Computed values

Ni5Ge (C2/m), (100) surface, 7.4 Å film
functional: PBEsol+DMFT
γ: 49.740 mJ/(mol K²)

Ta2NbCN2 (Pm)
functional: PBEsol+DMFT
γ: 3.174 mJ/(mol K²)

Co3Pt2 (P-3m1), -0.75% biaxial strain in the (0001) plane
functional: PBEsol+DMFT
γ: 85.65 mJ/(mol K²)

MoW4Ta2 (R-3m), -1.2% uniaxial strain along [0001]
functional: PBEsol+DMFT
γ: 6.804 mJ/(mol K²)

Ru7Al (Fm-3m)
functional: PBEsol+DMFT
γ: 26.984 mJ/(mol K²)

Hf3NbCN3 (Pmm2)
functional: PBEsol+DMFT
γ: 5.712 mJ/(mol K²)

Zr2TiSi2 (P4/mbm)
functional: PBEsol+DMFT
γ: 14.455 mJ/(mol K²)

FeVSb (P6_3/mmc), +3% uniaxial strain along [1-100]
functional: PBEsol+DMFT
γ: 17.583 mJ/(mol K²)

Ni3GeTe2, sheet, two layers, parallel, Te over Te
functional: PBEsol+DMFT
γ: 8.430 mJ/(mol K²)

MoRu (Pmma), on the lattice of MoPt
functional: PBEsol+DMFT
γ: 7.854 mJ/(mol K²)

Co3Ag3Mo2 (Amm2)
functional: PBEsol+DMFT
γ: 26.408 mJ/(mol K²)

RhVSb (F-43m), (110) surface plane, 6.4 Å film
functional: PBEsol+DMFT
γ: 36.69 mJ/(mol K²)

Pt3Nb (Pm-3m), -0.5% biaxial strain in the (001) plane
functional: PBEsol+DMFT
γ: 17.364 mJ/(mol K²)

In2Ru (P4/mmm)
functional: PBEsol+DMFT
γ: 3.453 mJ/(mol K²)

NiCo5Cr2 (I4/mmm)
functional: PBEsol+DMFT
γ: 86.32 mJ/(mol K²)

Hf2Fe2In (P4/mbm)
functional: PBEsol+DMFT
γ: 26.585 mJ/(mol K²)

Al5PtCo4 (P4/mmm)
functional: PBEsol+DMFT
γ: 8.73 mJ/(mol K²)

V2CO (R3m)
functional: PBEsol+DMFT
γ: 7.668 mJ/(mol K²)

NiPdCo2Pt4 (Amm2)
functional: PBEsol+DMFT
γ: 134.40 mJ/(mol K²)

Pd2Te3 (R-3m)
functional: PBEsol+DMFT
γ: 6.440 mJ/(mol K²)

V2HfP (Cmcm)
functional: PBEsol+DMFT
γ: 5.840 mJ/(mol K²)

Nb4N5 (I4/m), -0.75% uniaxial strain along [100]
functional: PBEsol+DMFT
γ: 4.320 mJ/(mol K²)

La3Pd2 (I4/mmm)
functional: PBEsol+DMFT
γ: 13.555 mJ/(mol K²)

Co2NiCu (I-4m2)
functional: PBEsol+DMFT
γ: 104.68 mJ/(mol K²)